Calculated properties

| Crystal | Symmetry | Case | Theory | Remark | Result | experiment |
|---|---|---|---|---|---|---|
| C8HCsN4O2 | P-1, no. 2 | - | r2SCAN+rVV10 | - | elastic constant (C45) -3.1 GPa; elastic constant (C46) -0.5 GPa; elastic constant (C56) -0.5 GPa | - |
| YbPd (110) (Pm-3m)/LaCd (110) (Pm-3m) | - | - | r2SCAN+rVV10 | - | work of separation 1.81 J/m²; shortest distance across 2.95 Å; contact potential 0.00 eV | - |
| P42/nmc ZrO2(001) on Pa-3 SrN2O6(100) | - | - | r2SCAN+rVV10 with HSE06 band edges | - | valence offset (film less substrate) 0.28 eV; conduction offset (film less substrate) 0.19 eV | - |
| CoBe3O | P-4m2, no. 115 | - | PBEsol | - | bulk modulus 182 GPa | - |
| sodium yttrium fluoride (NaYF4) | P4/mmm, no. 123 | - | r2SCAN + SOC | - | valence spin splitting 0.00 meV; valence spin splitting coefficient α 0.00 eV Å; conduction spin splitting 0.00 meV; conduction spin splitting coefficient α 0.00 eV Å | - |
| C18H26K2N2O4S4 | P-1 | - | r2SCAN+rVV10 | - | field gradient Vzz (K) 1.52 ×10²¹ V/m²; field gradient's asymmetry (K) 0.17; quadrupole coupling size (K) 2.22 MHz; highest NQR line (K) 1.12 MHz; field gradient Vzz (N) -8.60 ×10²¹ V/m²; field gradient's asymmetry (N) 0.01 | - |
| Ti3Sn | Pm-3m, no. 221 | shear strain of +1.12% between the [110] and [001] directions | HSE06 | - | density of states within about 0.2 eV of the Fermi level 0.839 states/eV per atom; energy relative to the unstrained cell 0.744 meV/atom; shear stress 1.178 GPa | - |
| BaCaMgP2 | Cmc21 | - | r2SCAN+rVV10 shifted to the HSE06 gap | - | refractive index at long wavelengths 2.73; electronic permittivity 7.47; refractive index at 589 nm 3.18; birefringence at long wavelengths 0.058; birefringence at 589 nm 0.114; onset of direct absorption at 1 per μm 2.01 eV | - |
| LiNpBr6 | R-3, no. 148 | - | r2SCAN+U | - | quadrupole coupling size (Br) 126 MHz; highest NQR line (Br) 63.4 MHz | - |
| LaCrMnC2 | I-4m2 | - | r²SCAN | - | permittivity at 633 nm (ε1) -0.58; permittivity at 633 nm (ε2) 16 | - |
| Sr3O2(PO4) | Cmc21, no. 36 | - | r²SCAN | - | bulk modulus 61 GPa | - |
| KCN5O3 | P2/c | - | r²SCAN | - | calculated least direct gap 1.85 eV | - |
| YbPdAuSi2 | I-4m2 | - | r²SCAN | - | field gradient's asymmetry (Pd) 0.00 | - |
| Hf4Sn2CN | P-3m1, no. 164 | - | r²SCAN | - | states at the Fermi level per eV per atom of its element (Hf 5d) 0.44; states at the Fermi level per eV per atom of its element (Sn 5s) 0.032; states at the Fermi level per eV per atom of its element (Sn 5p) 0.22; states at the Fermi level per eV per atom of its element (C 2p) 0.056; states at the Fermi level per eV per atom of its element (N 2p) 0.079 | - |
| Ge2Sb2Se5 | P-3m1 | (01-13) surface, ending in GeSbSe2 over Se | r2SCAN+rVV10 | - | outer atoms move out from slab middle (Ge) -0.09 Å; outer atoms move out from slab middle (Sb) 0.01 Å; outer atoms move out from slab middle (Se) -0.04 Å | - |
| In3AlP2As2 | Cm | - | PBEsol | - | mean electron effective mass 0.05 m_e | - |
| LiGeSbTe3 | P3m1, no. 156 | - | r2SCAN+rVV10 | - | hole mass (in the ab plane) 0.32 m_e; hole mass (along c) 0.40 m_e | - |
| VPt2S6 | R-3, no. 148 | ↑↓↑↓ spin stacking of (10-10) planes | LDA | doubtful: it includes the strain energy of another functional's geometry | energy relative to the ferromagnetic start 76.96 meV per V atom | - |
| SrO (100) (Fm-3m)/HfO2 (001) (P42/nmc), coincidence cell 2 | - | - | r2SCAN+rVV10 | - | work of separation 0.906 J/m²; shortest distance across 1.97 Å; interface dipole -1.82 eV | - |
| BaSn5 | P6/mmm, no. 191 | - | PBE+D3 | - | formation energy -0.4 eV/atom | - |
| platinum triiodide (PtI3) | C2/c, no. 15 | - | r2SCAN+rVV10 | - | shear modulus 14.7 GPa; Young's modulus 36.3 GPa; Poisson ratio 0.23; density 7.21 g/cm³; hydrostatic bulk modulus 21.3 GPa; universal anisotropy index 0.48 | density = 7.414 g/cm³ |
| skutterudite EuRu4P12 | - | 151Eu Mössbauer effect | r²SCAN | - | isomer shift against EuF3 (Eu) -8.6 mm/s; quadrupole coupling (Eu) 0.00 mm/s | - |
| Ba2PbZrO6 | R-3, no. 148 | neutral O vacancy defect, at the O-rich extreme | r²SCAN | - | formation energy 3.1 eV | - |
| LaZnSbO | P4/nmm, no. 129 | - | r²SCAN | - | calculated least direct gap 0.21 eV | - |